First-principles data

Within r2SCAN+SOC, Sc₃P₂Se (space group Immm, No. 71) is found to have a volume of the conventional unit cell of 231.2 Å³ and a number of atoms in the cell of 12.